Simulation summary

formula & space group & theory & remark & result \\
\hline
Ba$_2$FeO$_6$Sr & Fm$\bar{3}$m & LDA+U & - & net magnetisation per formula unit 3.91 Bohr magnetons \\
CaHfN2 & P4/nmm & HSE & - & total spin moment 0.00 μB/formula unit \\
CIr$_2$Th & P6$_2$22 & r²SCAN & - & net magnetisation per formula unit 0.00 Bohr magnetons \\
C$_5$Mn$_4$ & I4/m & SCAN & another spin order may be lower & net moment per formula unit 7.46 μB \\
LiH$_2$PO$_4$·H$_2$O & P1 & r2SCAN+D4 & - & net magnetic moment 0.00 μB/formula unit \\
BaO$_3$Zr & I4/mcm & HSE & - & total magnetic moment 0.00 μB per formula unit \\
Al$_3$C$_7$Hf$_4$Zr & P6$_3$/mmc & r²SCAN & - & net magnetisation per formula unit 0.00 Bohr magnetons \\
Mn3Ga & Fm-3m & PBEsol+SOC & - & net moment 2.41 μB/formula unit \\
HgPd$_2$Sr & R$\bar{3}$m & r²SCAN & - & net magnetic moment 0.00 μB/formula unit \\
C$_2$HfN$_4$ & Pbcn & r2SCAN+rVV10 & - & magnetic moment 0.00 μB per formula unit \\
Bi$_2$Cl$_7$Li & P$\bar{1}$ & r2SCAN+rVV10 & - & magnetic moment per formula unit 0.00 μB \\
ZnCo2Al2O7 & R3m & r²SCAN & - & magnetic moment 0.00 μB/formula unit \\
As$_2$CuLi$_2$Sm & P3m1 & r²SCAN & 4f moments left out & total magnetic moment per formula unit 0.00 μB \\
Ge$_3$Pd$_6$Si$_3$Ti & P3m1 & LDA & not the ground state & total magnetic moment 0.85 μB/formula unit \\
BaSr2Ru3O9 & P4/mmm & GGA-PBEsol & doubtful; another spin order may be lower & total spin moment 4.89 μB/formula unit \\
C11H9CeN2O7 & P-1 & r2SCAN+rVV10 & - & magnetic moment 1.00 μB per formula unit \\